{"formula": "BaCuScSe3", "sg": "Cmcm", "xc": "HSE06", "ε∞": 7.00, "optical refractive index": 2.65, "birefringence magnitude": 0.227, "optical reflectivity at photon energies below Eg": 0.204, "electronic dipole polarizability [Å³ per formula unit]": 23.1}
{"formula": "Ag2Ta4O11", "sg": "R-3c", "xc": "r2SCAN", "ε∞": 5.52, "ε_ionic": 69.6, "optical refractive index": 2.35, "birefringence magnitude": 0.094, "optical reflectivity at photon energies below Eg": 0.162, "electronic dipole polarizability [Å³ per formula unit]": 29.5}
{"formula": "BaSi2O2N2", "sg": "Cmc21", "xc": "r2SCAN", "ε∞": 3.59, "ε_ionic": 15.6, "optical refractive index": 1.89, "birefringence magnitude": 0.049, "optical reflectivity at photon energies below Eg": 0.096, "electronic dipole polarizability [Å³ per formula unit]": 10.3}
{"formula": "Na3GaS3", "sg": "No. 14", "xc": "r2SCAN", "ε∞": 3.66, "ε_ionic": 5.98, "optical refractive index": 1.91, "birefringence magnitude": 0.035, "optical reflectivity at photon energies below Eg": 0.098, "electronic dipole polarizability [Å³ per formula unit]": 17.6}
{"formula": "GdYO3", "sg": "No. 62", "xc": "r2SCAN and HSE06", "remark": "has imaginary modes", "ε∞": 3.94, "optical refractive index": 1.98, "birefringence magnitude": 0.051, "optical reflectivity at photon energies below Eg": 0.109, "electronic dipole polarizability [Å³ per formula unit]": 8.62, "highest infrared-active longitudinal optical mode frequency [cm-1]": 662}
{"formula": "Cu2NiO4", "sg": "No. 88", "xc": "HSE06", "ε∞": 8.71, "optical refractive index": 2.95, "birefringence magnitude": 0.525, "optical reflectivity at photon energies below Eg": 0.244, "electronic dipole polarizability [Å³ per formula unit]": 11.6}
{"formula": "Bi6FeNb3O18", "sg": "P1", "xc": "HSE06", "ε∞": 5.54, "optical refractive index": 2.35, "birefringence magnitude": 0.075, "optical reflectivity at photon energies below Eg": 0.163, "electronic dipole polarizability [Å³ per formula unit]": 55.1}
{"formula": "monazite-type PuPO4", "xc": "HSE06", "ε∞": 3.48, "optical refractive index": 1.86, "birefringence magnitude": 0.053, "optical reflectivity at photon energies below Eg": 0.091, "electronic dipole polarizability [Å³ per formula unit]": 7.98}